Simulation summary

With r²SCAN+rVV10, we obtain for CsTa₄S₈ (space group R3̄m) an interband part of Im ε(ω) at a photon energy of 3 eV of 1.7 and an interband part of Im ε(ω) at a photon energy of 5 eV of 3.6.
Calculations on BaMgIrZn₂ (space group P4/mmm) with r²SCAN yield an interband part of Im ε(ω) at a photon energy of 0.5 eV of 7.7, an interband part of Im ε(ω) at a photon energy of 0.75 eV of 7.4, an interband part of Im ε(ω) at a photon energy of 1 eV of 5.0, an interband part of Im ε(ω) at a photon energy of 1.25 eV of 3.2, an interband part of Im ε(ω) at a photon energy of 1.5 eV of 2.8 and an interband part of Im ε(ω) at a photon energy of 2 eV of 6.8.
With r²SCAN, we obtain for LaAg₄Ga₈ (space group I4/mmm) an interband part of Im ε(ω) at a photon energy of 3 eV of 14 and an interband part of Im ε(ω) at a photon energy of 5 eV of 4.3.
Calculations on SrMg2GaGe (space group I4mm) with r²SCAN yield an interband part of Im ε(ω) at a photon energy of 3 eV of 12 and an interband part of Im ε(ω) at a photon energy of 5 eV of 5.4.
With r²SCAN, we obtain for Rh₃PdGe₄ (space group Pm) an interband part of Im ε(ω) at a photon energy of 3 eV of 17 and an interband part of Im ε(ω) at a photon energy of 5 eV of 12.
Calculations on CaPd₂P₂ (space group P4/nmm) with r²SCAN yield an interband part of Im ε(ω) at a photon energy of 0.5 eV of 58, an interband part of Im ε(ω) at a photon energy of 0.75 eV of 43, an interband part of Im ε(ω) at a photon energy of 1 eV of 37, an interband part of Im ε(ω) at a photon energy of 1.25 eV of 30, an interband part of Im ε(ω) at a photon energy of 1.5 eV of 23 and an interband part of Im ε(ω) at a photon energy of 2 eV of 9.6.
Calculations on Mg2Ag5 (space group C2/c) with r²SCAN yield an interband part of Im ε(ω) at a photon energy of 0.5 eV of 92, an interband part of Im ε(ω) at a photon energy of 0.75 eV of 52, an interband part of Im ε(ω) at a photon energy of 1 eV of 39, an interband part of Im ε(ω) at a photon energy of 1.25 eV of 21, an interband part of Im ε(ω) at a photon energy of 1.5 eV of 13 and an interband part of Im ε(ω) at a photon energy of 2 eV of 4.1.
With r²SCAN, we obtain for Mg₂NiPt (space group I4/mmm) an interband part of Im ε(ω) at a photon energy of 3 eV of 9.3 and an interband part of Im ε(ω) at a photon energy of 5 eV of 5.0.
With r²SCAN, we obtain for Yb₅Pb₃ (space group P6₃/mcm) an interband part of Im ε(ω) at a photon energy of 0.5 eV of 21, an interband part of Im ε(ω) at a photon energy of 0.75 eV of 15, an interband part of Im ε(ω) at a photon energy of 1 eV of 22, an interband part of Im ε(ω) at a photon energy of 1.25 eV of 20, an interband part of Im ε(ω) at a photon energy of 1.5 eV of 17 and an interband part of Im ε(ω) at a photon energy of 2 eV of 16.
With r²SCAN, we obtain for MgZn₆Ga₂ (space group Immm) an interband part of Im ε(ω) at a photon energy of 3 eV of 9.1 and an interband part of Im ε(ω) at a photon energy of 5 eV of 1.6.
Calculations on CaPt₂Ga₂ (space group P4/nmm) with r²SCAN yield an interband part of Im ε(ω) at a photon energy of 0.5 eV of 94, an interband part of Im ε(ω) at a photon energy of 0.75 eV of 63, an interband part of Im ε(ω) at a photon energy of 1 eV of 46, an interband part of Im ε(ω) at a photon energy of 1.25 eV of 35, an interband part of Im ε(ω) at a photon energy of 1.5 eV of 24 and an interband part of Im ε(ω) at a photon energy of 2 eV of 16.
Calculations on Zr₃PdPt₂Ga₂Al (space group Amm2) with r²SCAN yield an interband part of Im ε(ω) at a photon energy of 3 eV of 15 and an interband part of Im ε(ω) at a photon energy of 5 eV of 13.
With r²SCAN, we obtain for Ca₅Zn₃ (space group P4/mmm) an interband part of Im ε(ω) at a photon energy of 3 eV of 4.3 and an interband part of Im ε(ω) at a photon energy of 5 eV of 3.5.
With r²SCAN, we obtain for Ba₂Pd₅Zn₁₂ (space group R3̄m) an interband part of Im ε(ω) at a photon energy of 0.5 eV of 92, an interband part of Im ε(ω) at a photon energy of 0.75 eV of 66, an interband part of Im ε(ω) at a photon energy of 1 eV of 48, an interband part of Im ε(ω) at a photon energy of 1.25 eV of 35, an interband part of Im ε(ω) at a photon energy of 1.5 eV of 27 and an interband part of Im ε(ω) at a photon energy of 2 eV of 14.
With r²SCAN, we obtain for Hf2Rh5Ir (space group Pbam) an interband part of Im ε(ω) at a photon energy of 0.5 eV of 41, an interband part of Im ε(ω) at a photon energy of 0.75 eV of 35, an interband part of Im ε(ω) at a photon energy of 1 eV of 51, an interband part of Im ε(ω) at a photon energy of 1.25 eV of 45, an interband part of Im ε(ω) at a photon energy of 1.5 eV of 36 and an interband part of Im ε(ω) at a photon energy of 2 eV of 20.
Calculations on tricobalt boride (space group Pnma) with r²SCAN yield an interband part of Im ε(ω) at a photon energy of 0.5 eV of 108, an interband part of Im ε(ω) at a photon energy of 0.75 eV of 75, an interband part of Im ε(ω) at a photon energy of 1 eV of 54, an interband part of Im ε(ω) at a photon energy of 1.25 eV of 42, an interband part of Im ε(ω) at a photon energy of 1.5 eV of 31 and an interband part of Im ε(ω) at a photon energy of 2 eV of 25.
Calculations on Zr3Fe2In3 (space group P-62m) with r²SCAN yield an interband part of Im ε(ω) at a photon energy of 3 eV of 17 and an interband part of Im ε(ω) at a photon energy of 5 eV of 9.1.
Calculations on Sc2Pd2In (space group Immm) with r²SCAN yield an interband part of Im ε(ω) at a photon energy of 0.5 eV of 41, an interband part of Im ε(ω) at a photon energy of 0.75 eV of 33, an interband part of Im ε(ω) at a photon energy of 1 eV of 24, an interband part of Im ε(ω) at a photon energy of 1.25 eV of 22, an interband part of Im ε(ω) at a photon energy of 1.5 eV of 20 and an interband part of Im ε(ω) at a photon energy of 2 eV of 14.
With r²SCAN, we obtain for Co₂Al₃ (space group I4/mmm) an interband part of Im ε(ω) at a photon energy of 0.5 eV of 21, an interband part of Im ε(ω) at a photon energy of 0.75 eV of 12, an interband part of Im ε(ω) at a photon energy of 1 eV of 15, an interband part of Im ε(ω) at a photon energy of 1.25 eV of 18, an interband part of Im ε(ω) at a photon energy of 1.5 eV of 17 and an interband part of Im ε(ω) at a photon energy of 2 eV of 16.
Calculations on ScInSn₂ (space group P4/mmm) with r²SCAN yield an interband part of Im ε(ω) at a photon energy of 3 eV of 16 and an interband part of Im ε(ω) at a photon energy of 5 eV of 7.2.
With r²SCAN, we obtain for Mg₂ZrPd (space group F4̄3m) an interband part of Im ε(ω) at a photon energy of 3 eV of 11 and an interband part of Im ε(ω) at a photon energy of 5 eV of 12.
Calculations on La₆Ir₂In (space group C2/m) with r²SCAN yield an interband part of Im ε(ω) at a photon energy of 3 eV of 13 and an interband part of Im ε(ω) at a photon energy of 5 eV of 8.1.
Calculations on La₄SnPTe₂ (space group P2/m) with r²SCAN+rVV10 yield an interband part of Im ε(ω) at a photon energy of 3 eV of 8.3 and an interband part of Im ε(ω) at a photon energy of 5 eV of 8.9.
Calculations on Zr₄N₃ (space group C2/m) with r²SCAN yield an interband part of Im ε(ω) at a photon energy of 3 eV of 10 and an interband part of Im ε(ω) at a photon energy of 5 eV of 4.6.